Formula & Symmetry & Method & Magnitude of CQ(Bi) [MHz] & Highest zero-field quadrupole resonance frequency of the Bi nuclei [MHz] \\
\hline
BiZn₃Ba₃ & P6₃/m, hexagonal & r2SCAN & 401 & 66.8 \\